First-principles data

Compound	Space group	Method	Result
BiSb3Te6	R-3m	r2SCAN+rVV10	vibrational free energy (50 K) 14 meV/atom; vibrational free energy (100 K) 5 meV/atom; vibrational free energy (200 K) -29 meV/atom; vibrational free energy (298 K) -74 meV/atom; vibrational free energy (600 K) -259 meV/atom; vibrational free energy (1000 K) -564 meV/atom
h-ZrRuP	P-62m, hexagonal	r²SCAN	vibrational free energy (50 K) 40 meV/atom; vibrational free energy (100 K) 37 meV/atom; vibrational free energy (200 K) 23 meV/atom; vibrational free energy (298 K) -2 meV/atom; vibrational free energy (600 K) -118 meV/atom; vibrational free energy (1000 K) -331 meV/atom
Mg2Pd3O8	C2/m	r²SCAN	vibrational free energy (50 K) 75 meV/atom; vibrational free energy (100 K) 74 meV/atom; vibrational free energy (200 K) 68 meV/atom; vibrational free energy (298 K) 56 meV/atom; vibrational free energy (600 K) -17 meV/atom; vibrational free energy (1000 K) -168 meV/atom
monoclinic Cu2HgSiSe3S	Cm, monoclinic	r²SCAN	vibrational free energy (50 K) 31 meV/atom; vibrational free energy (100 K) 25 meV/atom; vibrational free energy (298 K) -31 meV/atom; vibrational free energy (600 K) -175 meV/atom; vibrational free energy (1000 K) -426 meV/atom
tetragonal FeGa3	P4_2/mnm, tetragonal	r²SCAN	vibrational free energy (50 K) 34 meV/atom; vibrational free energy (100 K) 31 meV/atom; vibrational free energy (200 K) 14 meV/atom; vibrational free energy (298 K) -13 meV/atom; vibrational free energy (600 K) -140 meV/atom; vibrational free energy (1000 K) -367 meV/atom
Cu6MgO8	Fm-3m	r²SCAN	vibrational free energy (50 K) 66 meV/atom; vibrational free energy (100 K) 65 meV/atom; vibrational free energy (200 K) 57 meV/atom; vibrational free energy (298 K) 42 meV/atom; vibrational free energy (600 K) -41 meV/atom; vibrational free energy (1000 K) -206 meV/atom
Tb3GaO6	Cmc21	r²SCAN	vibrational free energy (50 K) 60 meV/atom; vibrational free energy (100 K) 58 meV/atom; vibrational free energy (200 K) 48 meV/atom; vibrational free energy (298 K) 30 meV/atom; vibrational free energy (600 K) -63 meV/atom; vibrational free energy (1000 K) -243 meV/atom
1T-PtS2	-	r2SCAN+rVV10	vibrational free energy (50 K) 47 meV/atom; vibrational free energy (100 K) 44 meV/atom; vibrational free energy (200 K) 32 meV/atom; vibrational free energy (298 K) 10 meV/atom; vibrational free energy (600 K) -96 meV/atom; vibrational free energy (1000 K) -295 meV/atom
ScSb3S6	P21/m	r2SCAN+rVV10	vibrational free energy (50 K) 34 meV/atom; vibrational free energy (100 K) 29 meV/atom; vibrational free energy (200 K) 10 meV/atom; vibrational free energy (298 K) -19 meV/atom; vibrational free energy (600 K) -152 meV/atom; vibrational free energy (1000 K) -387 meV/atom
rock-salt TaC	-	r²SCAN	vibrational free energy (50 K) 69 meV/atom; vibrational free energy (100 K) 67 meV/atom; vibrational free energy (200 K) 55 meV/atom; vibrational free energy (298 K) 37 meV/atom; vibrational free energy (600 K) -54 meV/atom; vibrational free energy (1000 K) -230 meV/atom
cubic LiFeCr4O8	F-43m, cubic	r2SCAN+U	vibrational free energy (50 K) 78 meV/atom; vibrational free energy (100 K) 77 meV/atom; vibrational free energy (200 K) 72 meV/atom; vibrational free energy (298 K) 61 meV/atom; vibrational free energy (600 K) -7 meV/atom; vibrational free energy (1000 K) -151 meV/atom
Cs3MnI5	I4/mcm	r2SCAN+U+rVV10	vibrational free energy (50 K) 9 meV/atom; vibrational free energy (100 K) -4 meV/atom; vibrational free energy (200 K) -47 meV/atom; vibrational free energy (298 K) -101 meV/atom; vibrational free energy (600 K) -313 meV/atom; vibrational free energy (1000 K) -654 meV/atom
RbCuO	I4/mmm	r²SCAN	vibrational free energy (50 K) 40 meV/atom; vibrational free energy (100 K) 35 meV/atom; vibrational free energy (200 K) 13 meV/atom; vibrational free energy (298 K) -18 meV/atom; vibrational free energy (600 K) -153 meV/atom; vibrational free energy (1000 K) -391 meV/atom
monoclinic LaSiF7	P2_1/c, monoclinic	r²SCAN	vibrational free energy (50 K) 63 meV/atom; vibrational free energy (100 K) 60 meV/atom; vibrational free energy (200 K) 49 meV/atom; vibrational free energy (298 K) 30 meV/atom; vibrational free energy (600 K) -64 meV/atom; vibrational free energy (1000 K) -245 meV/atom
cubic Na2PtH6	Fm-3m, cubic	r²SCAN	vibrational free energy (50 K) 151 meV/atom; vibrational free energy (100 K) 149 meV/atom; vibrational free energy (200 K) 140 meV/atom; vibrational free energy (298 K) 126 meV/atom; vibrational free energy (600 K) 58 meV/atom; vibrational free energy (1000 K) -74 meV/atom
monoclinic Y2Fe2Si2C	C2/m, monoclinic	r²SCAN	vibrational free energy (50 K) 52 meV/atom; vibrational free energy (100 K) 50 meV/atom; vibrational free energy (200 K) 39 meV/atom; vibrational free energy (298 K) 19 meV/atom; vibrational free energy (600 K) -82 meV/atom; vibrational free energy (1000 K) -272 meV/atom
monoclinic C14H14CdN4S2	P2_1/c, monoclinic	r2SCAN+rVV10	vibrational free energy (50 K) 199 meV/atom; vibrational free energy (100 K) 197 meV/atom; vibrational free energy (200 K) 189 meV/atom; vibrational free energy (298 K) 178 meV/atom; vibrational free energy (600 K) 121 meV/atom; vibrational free energy (1000 K) 8 meV/atom
monoclinic InAl2As3	Cc, monoclinic	r2SCAN+rVV10	vibrational free energy (50 K) 38 meV/atom; vibrational free energy (100 K) 35 meV/atom; vibrational free energy (200 K) 18 meV/atom; vibrational free energy (298 K) -9 meV/atom; vibrational free energy (600 K) -132 meV/atom; vibrational free energy (1000 K) -355 meV/atom
monoclinic Ba3Mg2As4	C2/m, monoclinic	r2SCAN+rVV10	vibrational free energy (50 K) 25 meV/atom; vibrational free energy (100 K) 19 meV/atom; vibrational free energy (200 K) -5 meV/atom; vibrational free energy (298 K) -41 meV/atom; vibrational free energy (600 K) -193 meV/atom; vibrational free energy (1000 K) -454 meV/atom
Cu2InAlSe2S2	C2	r²SCAN	vibrational free energy (50 K) 34 meV/atom; vibrational free energy (100 K) 30 meV/atom; vibrational free energy (200 K) 11 meV/atom; vibrational free energy (298 K) -19 meV/atom; vibrational free energy (600 K) -152 meV/atom; vibrational free energy (1000 K) -387 meV/atom
Sm3Ga5O12 garnet	-	r²SCAN	vibrational free energy (50 K) 66 meV/atom; vibrational free energy (100 K) 64 meV/atom; vibrational free energy (200 K) 56 meV/atom; vibrational free energy (298 K) 40 meV/atom; vibrational free energy (600 K) -45 meV/atom; vibrational free energy (1000 K) -213 meV/atom
monoclinic ZrVO4	C2/m, monoclinic	r2SCAN+U	vibrational free energy (50 K) 71 meV/atom; vibrational free energy (100 K) 69 meV/atom; vibrational free energy (200 K) 62 meV/atom; vibrational free energy (298 K) 47 meV/atom; vibrational free energy (600 K) -35 meV/atom; vibrational free energy (1000 K) -197 meV/atom
tetragonal Cu2BeGeS4	I-42m, tetragonal	r²SCAN	vibrational free energy (50 K) 47 meV/atom; vibrational free energy (100 K) 44 meV/atom; vibrational free energy (200 K) 31 meV/atom; vibrational free energy (298 K) 9 meV/atom; vibrational free energy (600 K) -100 meV/atom; vibrational free energy (1000 K) -303 meV/atom
B2 RuSi	-	r²SCAN	vibrational free energy (50 K) 47 meV/atom; vibrational free energy (100 K) 45 meV/atom; vibrational free energy (200 K) 35 meV/atom; vibrational free energy (298 K) 15 meV/atom; vibrational free energy (600 K) -85 meV/atom; vibrational free energy (1000 K) -277 meV/atom